Simulation summary

| Formula | Symmetry | System | Method | Remark | Result |
|---|---|---|---|---|---|
| ThCr2B6 | Immm | - | r2SCAN | - | Fermi-level DOS including spin-orbit effects 0.29 per eV per atom |
| AgPSe | #62 | - | r2SCAN | - | Ag 4d PDOS at E_F (states/eV/Ag atom) 0.021; P 3p PDOS at E_F (states/eV/P atom) 0.16; Se 4p PDOS at E_F (states/eV/Se atom) 0.14 |
| MgTaCoIr | F-43m | (111) surface, ending in Co over Ta and, on the other side, ending in Mg over Ir | r2SCAN | - | average surface energy of the two slab faces 2.33 J/m²; half the trace of the mean surface stress tensor (tensile positive) 2.2 N/m |
| Ga4SnS7 | Pc | S vacancy, site 2a at 0.36 0.42 0.69 | DD-RSH-CAM | further charges may be stable | (2+/0) charge transition level above the VBM 1.21 eV; (2+/0) charge transition level below the CBM 2.57 eV; (0/2−) charge transition level above the VBM 2.95 eV; (0/2−) charge transition level below the CBM 0.83 eV |